{"compound": "O₂PSeTi₄", "space_group": "P6̄m2", "method": "r²SCAN", "unit cell volume (Z = 1) [Å³]": 102.7, "volume per atom [Å³]": 12.83}